formula; space group; theory; result
Tl3AsS3; R3m, rhombohedral; r2SCAN+rVV10; "unit cell volume (hexagonal axes) 554.4 Å³; number of formula units Z 3"
clinopyroxene MgGeO3; C2/c; PBE; unit cell volume (40 atoms) 455.7 Å³
Ni6Se; R-3m, rhombohedral; PBEsol; unit cell volume (hexagonal axes, Z = 3) 231.4 Å³
SrHgO2; R-3m; HSE06; "unit cell volume (hexagonal axes, Z = 3) 244.6 Å³; volume per atom 20.38 Å³"
CoMnN2; P-4m2, tetragonal; r2SCAN; "unit cell volume 40.96 Å³; number of formula units Z 1"
Bi2O2S; P-3m1, trigonal; RPBE; "unit cell volume 96.86 Å³; number of formula units Z 1; volume per atom 19.37 Å³"
CrB-type YSi; Cmcm, orthorhombic; LDA; "unit cell volume 164.1 Å³; number of atoms in the cell 8"
CaSiF6; Fm-3m, cubic; PBEsol; "unit cell volume 487.2 Å³; number of atoms in the cell 32"
Zn2SSe; P-4m2, tetragonal; Stillinger-Weber (force field); "unit cell volume 170.8 Å³; number of atoms in the cell 8; volume per atom 21.35 Å³"
AgInTe2; R3m, rhombohedral; r2SCAN+SOC; unit cell volume (hexagonal axes, Z = 3) 411.8 Å³
NaGaS2; I-42d, tetragonal; PBEsol; "unit cell volume 359.8 Å³; number of formula units Z 4"
AmSe2Br2; C2/m, monoclinic; r2SCAN+rVV10; "unit cell volume 589.0 Å³; number of formula units Z 4"